Computed values

At the r²SCAN level, Ba3NiRu2Ir3As6 (space group F222) (-1.2% biaxial strain in the (100) plane) shows a longest distance from Ir to its first shell of neighbours of 2.443 Å and a strain normal to the (100) plane of 0.892 %.